First-principles data

[GGA-PBEsol] Ca2IrPtN2 (Pmmm): formation energy per atom = -0.73 eV per atom
[r²SCAN] CrCoP (P-62m): net magnetization = 0.00 μ_B/atom
[r²SCAN] Sr3Ga3Al2 (Pnma): Fermi-level DOS projected onto Sr 4d orbitals (per eV per Sr atom) = 0.41, Fermi-level DOS projected onto Ga 4s orbitals (per eV per Ga atom) = 0.027, Fermi-level DOS projected onto Ga 4p orbitals (per eV per Ga atom) = 0.50, Fermi-level DOS projected onto Al 3p orbitals (per eV per Al atom) = 0.19
[vdW-DF2] KSrBi (F-43m): lowest zone-center optical phonon frequency (negative if imaginary) = 87.73 cm^-1